Calculated properties

At the PBEsol level, La2ScRhZn2 (I4/mmm) (remark: doubtful: the cell and its end members may not have kept one structure) shows a mixing energy relative to Sc3RhZn2 and La3RhZn2 in the P4/mmm structure of 65.48 meV/atom.